DFT results

* LaZn3 (Pmmn): SOGGA unit cell volume 158.5 Å³, number of formula units Z 2, volume per atom 19.81 Å³
* calcium cadmium niobium oxide (Ca3CdNb2O9) (P-3m1, no. 164): DFT-PBEsol volume of the unit cell 205.3 Å³, number of formula units Z 1, volume per atom 13.68 Å³
* CsCl-type ZrRu: DFT-PBEsol cell volume V 33.78 Å³, number of formula units Z 1
* MoWCSi (Pmm2, no. 25): PET-OMAD-S (machine-learned potential) unit cell volume 50.81 Å³, number of atoms in the cell 4
* niobium titanium oxide (NbTi3O8) (C2/m, no. 12): MACE-MPA-0 (machine-learned potential) cell volume V (Z = 2) 267.9 Å³
* ReCrO4F2 (P1, no. 1): r²SCAN+U conventional cell volume 98.32 Å³, number of atoms in the cell 8
* La6Ge3I5 (C2/m, no. 12): r²SCAN+rVV10 unit cell volume (28 atoms) 1015 Å³, volume per atom 36.25 Å³
* La2NiZn3 (Pmm2): DFT (r2SCAN) conventional cell volume 131.6 Å³, number of formula units Z 1, volume per atom 21.93 Å³
* gadolinium lutetium copper selenide (GdLuCu2Se4) (Pc, no. 7): r²SCAN+rVV10 conventional cell volume 329.6 Å³, number of formula units Z 2
* Ir3PtB (P-3m1): DFT (r2SCAN) conventional cell volume 129.9 Å³, number of atoms in the cell 10, volume per atom 12.99 Å³
* lithium europium sulfide (Li2EuS2) (P-3m1, no. 164): DFT (r2SCAN) unit cell volume (Z = 1) 98.60 Å³, volume per atom 19.72 Å³
* Eu2NdMn6Si6 (I4/mmm): PBE+U volume of the unit cell 505.8 Å³, number of atoms in the cell 30
* yttrium gallium selenide (YGaSe2) (R-3m, no. 166): DFT (r2SCAN) unit cell volume (hexagonal axes) 318.2 Å³, number of formula units Z 3, volume per atom 26.51 Å³
* Ta2CrMn2V (C2/m): DFT (r2SCAN) (remark: doubtful) cell volume V (Z = 2) 167.7 Å³, volume per atom 13.97 Å³
* platinum silicide (Pt7Si4) (P-6m2, no. 187): rSCAN conventional cell volume 172.1 Å³, number of formula units Z 1, volume per atom 15.65 Å³
* Pt2AgCuAl6 (P3m1): DFT-PBEsol volume of the unit cell 159.6 Å³, number of atoms in the cell 10, volume per atom 15.96 Å³